DFT results

| formula | space group | case | method | remark | result | measured |
|---|---|---|---|---|---|---|
| Y-Pt-Au compound Y2Pt2Au | Immm, No. 71 | - | DFT-PBEsol | doubtful: the average over energy may be far from the value at the Fermi level itself, and can even change the other way | density of states within about 0.2 eV of the Fermi level 0.474 states/eV per atom | - |
| Pb3Hg2S4Te | R3m, No. 160 | pressure: 6 GPa | SCAN | - | density of states within about 0.2 eV of the Fermi level 0.095 states/eV per atom | - |
| Ti-W-Al compound Ti2WAl5 | Pmm2, No. 25 | - | WC | - | density of states within about 0.2 eV of the Fermi level 0.577 states/eV per atom | - |
| indium copper antimonide InCuSb | F-43m, No. 216 | in the unit cell of AgCuSb | DFT-r2SCAN | doubtful | density of states within about 0.2 eV of the Fermi level 0.351 states/eV per atom; mean Fermi velocity 10.85 10⁵ m/s | - |
| Ta-Ni compound Ta2Ni7 | C2/m, No. 12 | - | BLYP | - | density of states within about 0.2 eV of the Fermi level 0.696 states/eV per atom | - |
| Pb2TiS3Se3 | P3m1 | - | rVV10 | - | density of states within about 0.2 eV of the Fermi level 0.447 states/eV per atom | - |
| L12 Fe3Ga | Pm-3m | +2% biaxial strain in the (001) plane | r²SCAN+SOC | - | density of states within about 0.2 eV of the Fermi level 0.420 states/eV per atom; largest spin moment on one atom 2.576 μB; largest orbital moment on one atom, in size 0.054 μB | unstrained Fe3Ga (Fm-3m): ordered moment = 2.18 μB (for Fe, 298 K, site D) |
| Ta-Mo-Pt compound Ta5Mo4Pt | P4/mmm, No. 123 | (1 1 0)-oriented surface, slab thickness = 4.6 Å | vdW-DF3-opt2 | - | density of states within about 0.2 eV of the Fermi level 1.108 states/eV per atom | - |